Mo1 O8 V2 (Cm) by r²SCAN+rVV10 shifted to the HSE06 gap -> calculated onset above band gap 0.53 eV, onset of direct absorption at 10 per μm 3.31 eV, direct absorption at 589 nm 0.00 per μm, efficiency of an ideal solar cell 0.5 μm thick by direct absorption 6.2 %
N2 O5 Zr4 (I4cm), CB electrons by r²SCAN+SOC -> Seebeck coefficient at 300 K (doping 1e+18 per cm³) -472 μV/K, Seebeck coefficient at 300 K (doping 1e+19 per cm³) -277 μV/K, Seebeck coefficient at 300 K (doping 1e+20 per cm³) -108 μV/K, Seebeck coefficient at 300 K (doping 1e+21 per cm³) -24 μV/K
Mg3 Rh4 Ti1 (P4/mmm) by GGA-PBEsol -> elastic constant C33 218.1 GPa, elastic constant C44 80.90 GPa, Poisson's ratio (Hill average) 0.287, longitudinal speed of sound in a polycrystal 5.684 km/s, transverse speed of sound in a polycrystal 3.108 km/s, elastic Debye temperature 423.8 K
As-doped Er₃Si₅(0001)/Si(111) interface (As on Si site), incorporated dose: 1.3x10^14 at/cm2 by r²SCAN (remark: a lone dopant may differ; an idealized interface; this method failed its lab check) -> segregation energy (from the interior of Si) -0.79 eV, segregation energy (from the interior of Er3Si5) 0.57 eV, partition energy (inside Er3Si5 less inside Si) -1.37 eV, shift of the electron barrier (doped less clean) 0.00 eV
As4 Be2 Ca3 Cu2 (P3̄m1) by HSE -> formation energy -0.81 eV/atom
Ag2 Al3 Zn2 (C2/m) by r²SCAN -> nearest neighbours (Zn–Zn) 2.64 Å, nearest neighbours (Al–Al) 2.66 Å, nearest neighbours (Zn–Al) 2.66 Å, nearest neighbours (Ag–Al) 2.73 Å
CoPa2S6 (P21/c) by r²SCAN -> net magnetic moment 0.11 μB/atom
B2 Ba1 Hf1 O6 (R3̄), +2% strain applied along the [112̄0] axis by HSE -> lowest optical phonon at the zone centre (negative if imaginary) 78.92 cm⁻¹